monoclinic KSeO2Cl (P2_1/m, monoclinic)
functional: HSE06 hybrid DFT
volume of the conventional unit cell: 245.9 Å³
number of formula units Z: 2

TiPd5Sb (P4/mmm)
functional: SG4
unit-cell volume (Z = 1): 114.3 Å³
volume per atom: 16.33 Å³

orthorhombic Co5Pt4 (Cmcm, orthorhombic)
functional: r2SCAN meta-GGA
unit cell volume (36 atoms): 472.3 Å³

rhombohedral CaY2P (R-3m, rhombohedral)
functional: TPSS
unit cell volume (hexagonal axes, 12 atoms): 378.1 Å³

monoclinic In4GaBP6 (Cm, monoclinic)
functional: PET-OMAD-S (machine-learned potential)
unit cell volume: 523.1 Å³
number of formula units Z: 2

PbTa4C4Sn (P3m1)
functional: DFT (PBEsol)
unit cell volume: 164.2 Å³
number of formula units Z: 1

NbW (Pm-3m)
functional: DFT (PBE)
cell volume: 33.90 Å³
number of formula units Z: 1

cubic ZrNi4Ag (F-43m, cubic)
functional: r2SCAN meta-GGA
volume of the unit cell (24 atoms): 311.3 Å³

trigonal NiAg2CuIn2 (P3m1, trigonal)
functional: SOGGA
cell volume V (6 atoms): 95.23 Å³

Ge3Sn5 (Fmm2)
functional: SevenNet-l3i5 (machine-learned potential)
conventional cell volume: 986.4 Å³
number of atoms in the cell: 32

tetragonal Ca5Al6V4O24 (I4_122, tetragonal)
functional: HSE06 hybrid DFT
conventional cell volume: 1780 Å³
number of atoms in the cell: 156

orthorhombic IrAlSi (Pmn2_1, orthorhombic)
functional: r2SCAN meta-GGA
conventional cell volume (Z = 4): 172.1 Å³
volume per atom: 14.34 Å³

tetragonal HfTi3Mo4N4 (I4mm, tetragonal)
functional: DFT (PBEsol)
unit-cell volume: 286.9 Å³
number of formula units Z: 2

Ba2TiNbO6 (P4/mmm)
functional: MACE-MPA-0 (machine-learned potential)
unit-cell volume: 137.8 Å³
number of atoms in the cell: 10

HgZn5Se4Te2 (P31m)
functional: r2SCAN meta-GGA
volume of the unit cell: 308.1 Å³
number of formula units Z: 1

hexagonal LiCuS (P6_3/mmc, hexagonal)
functional: r2SCAN+rVV10
unit-cell volume (Z = 2): 86.88 Å³